Simulation summary

Ga₂BeSr₂Si (P-6m2) (pair: Ga Si) was studied in a learned potential, in random cells that it relaxed and DFT didn't, where its ordering energy from a machine-learning potential, with cells relaxed by the potential rather than by DFT equals 56 meV/atom.
Os₃Ti₂Hf (P4/mmm) (pair: Hf Ti) was studied in a learned potential, in random cells that it relaxed and DFT didn't, where its ordering energy from a machine-learning potential, with cells relaxed by the potential rather than by DFT equals 7 meV/atom.